First-principles data

With DFT-r2SCAN, we obtain for ScAuIn [P6̄2m] a states at Fermi level with spin-orbit coupling of 0.23 per eV per atom. Calculations on RbK₂TlBr₄ [P2/m] with r²SCAN+rVV10 yield a volume of 36.5 Å³ per atom. With DFT-r2SCAN, we obtain for SrCaNi₂H₆ [P4/nmm] a volume of 9.3 Å³ per atom. With r²SCAN+rVV10, we obtain for TlCeTe₂ [R3̄m] an electrons per atom (filled shells, Te 5s) of 1.7, a band centre from the valence band top (filled shells, Te 5s) of -10.63 eV, an electrons per atom (filled shells, Te 5p) of 4.5 and a band centre from the valence band top (filled shells, Te 5p) of -2.14 eV. With r²SCANh, we obtain for EuGa₂Se₄ [Fddd] a theoretical least direct gap of 1.49 eV. Calculations on LaRhPtGe₂ [P4/nmm] with DFT-r2SCAN yield a colour CIELAB (L*) of 75, a colour CIELAB (a*) of 2, a colour CIELAB (b*) of 1 and a colour CIELAB (C*) of 2. With r²SCAN+U, we obtain for Rb₇GdFe₆O₂(PO₄)₈ [P1̄] an electron density of states mass of 17 m_e, an effective density of conduction states at 300 K of 1.8e+21 per cm³, a distance to the next conduction band of its spin of 0.08 eV, a distance to the conduction bottom of the other spin of 0.01 eV, a hole density of states mass of 9.8 m_e and an effective density of valence states at 300 K of 7.6e+20 per cm³. With DFT-r2SCAN, we obtain for Ni3Fe [P4/nmm] a lattice constant a of 2.464 Å, a lattice constant c of 14.28 Å, a density of 8.882 g/cm³, a mean distance to the nearest neighbour of 2.460 Å and a shortest distance between two atoms of 2.455 Å. With DFT (LDA), we obtain for MgLu3O [Pm-3m] (+1% biaxial strain in the (111) plane) a density of states within about 0.2 eV of the Fermi level of 0.571 states/eV per atom. Calculations on KCdAuS₂ [P2/c] with r²SCAN+rVV10 yield a field gradient Vzz (S) of 6.10 ×10²¹ V/m², a field gradient's asymmetry (S) of 0.31, a quadrupole coupling size (S) of 10.2 MHz and a highest NQR line (S) of 5.21 MHz. With DFT-r2SCAN, we obtain for Ba₂Mn₂S₅ [P4/mmm] a largest spin moment within a sphere of 3.73 μB. Calculations on the (011̄2) surface of Rh₂AuSn₄ [R3̄m] (outermost layer Rh, subsurface Sn) with DFT-r2SCAN yield a work function of 4.29 eV. With r²SCAN+rVV10, we obtain for Cd₅TeS₄ [R3m] a mean Bader basin volume (Cd) of 21.3 Å³, a mean Bader basin volume (Te) of 39.8 Å³ and a mean Bader basin volume (S) of 30.3 Å³. Calculations on Ga₂Al₄P₃As₃ [Pmm2] with PET-OMAD-S+D3(BJ) (machine-learned potential) yield a lowest optical phonon at the zone centre (negative if imaginary) of 55.19 cm⁻¹. Calculations on Sc₅NiZn₄ [P4/mmm] with DFT-r2SCAN (remark: metallic, and in good metals electrons carry most of the heat) yield a bulk over shear modulus of 1.82, a longitudinal sound speed of 5.48 km/s, a transverse sound speed of 3.09 km/s, a mean sound speed of 3.44 km/s, a Debye temperature of 391 K and a minimum lattice thermal conductivity of 0.95 W/(m K). Calculations on Y2Cu2SnGe [P3m1] with DFT-r2SCAN yield a field gradient Vzz (Sn) of 8.38 ×10²¹ V/m², a field gradient's asymmetry (Sn) of 0.00, a field gradient Vzz (Ge) of 3.81 ×10²¹ V/m², a field gradient's asymmetry (Ge) of 0.00, a quadrupole coupling size (Ge) of 18.1 MHz and a highest NQR line (Ge) of 3.01 MHz.